Cl9 Li1 Mn2 Rb3 [P-3m1] / r2SCAN+U+rVV10 / unit cell volume: 364.5 Å³ / number of atoms in the cell: 15
theta-TaN [P-6m2] / optB88-vdW / unit cell volume: 21.73 Å³ / number of atoms in the cell: 2
Hf1 Nb1 O4 [Pc] / GGA-PBE / unit cell volume: 132.4 Å³ / number of formula units Z: 2
InGaSSe [P63mc] / HSE06+D3(BJ) / volume of the unit cell: 194.8 Å³ / number of formula units Z: 2
AuAg2 [C2/m] / GGA-PBEsol / conventional cell volume (Z = 2): 100.3 Å³ / volume per atom: 16.72 Å³
La2 Pt1 [Pnnm] / r²SCAN / unit cell volume: 206.0 Å³ / number of formula units Z: 2
Ti3SO5 [P31m] / rVV10 / unit cell volume: 128.0 Å³ / number of atoms in the cell: 9
Ga1 In3 S1 Se3 [P3m1] / SevenNet-0+D3(BJ) (machine-learned potential) / volume of the conventional unit cell: 219.9 Å³ / number of formula units Z: 1 / volume per atom: 27.49 Å³
ordered Ga₀.₈Al₀.₂Sb₀.₂As₀.₈ [I-4m2] / GFN1-xTB (tight binding) / unit cell volume: 490.5 Å³ / number of atoms in the cell: 20
Ca1 Ga1 Sr1 Zn1 [Amm2] / r²SCAN / unit cell volume: 227.1 Å³ / number of atoms in the cell: 8 / volume per atom: 28.39 Å³
Bi1 Sn1 Te1 [P-3m1] / r²SCAN / unit-cell volume: 197.6 Å³ / number of atoms in the cell: 6 / volume per atom: 32.93 Å³
Mn2 O3 [C2/c] / r2SCAN+U / cell volume V (20 atoms): 207.6 Å³
ordered Mg₀.₂₅Cd₀.₂₅Zn₀.₅Se [P3m1] / SevenNet-l3i5 (machine-learned potential) / unit cell volume (8 atoms): 208.9 Å³ / volume per atom: 26.11 Å³
Mo2NbN3 [P-6] / MACE-MPA-0 (machine-learned potential) / conventional cell volume (Z = 1): 66.53 Å³
As1 F5 N4 S4 [P2₁/m] / r2SCAN+D4 / cell volume: 438.2 Å³ / number of atoms in the cell: 28
K1 O7 Se1 V2 [Pnma] / r2SCAN+U / conventional cell volume: 685.1 Å³ / number of atoms in the cell: 44